Computed values

crystal	symmetry	case	functional	lowest optical-branch frequency at the BZ center (negative for an imaginary mode) [cm⁻¹]
SnS$_2$ (tin sulfide)	Fd$\bar{3}$m	ε_[001] = -1.2%, uniaxial	PBEsol	56.65
Ba1 Ca2 O1 P2 Sr1	I4mm	uniaxial [001] strain of +1%, laterally clamped	PBEsol	79.96